Calculated properties

With DFT (r2SCAN), we obtain for CeEuOS2 in P4/nmm a volume of the conventional unit cell (10 atoms) of 216.5 Å³.
With DFT (r2SCAN), we obtain for Rb3Nb8O12 in I4/mmm a volume of the conventional unit cell of 683.6 Å³, a number of atoms in the cell of 46 and a volume per atom of 14.86 Å³.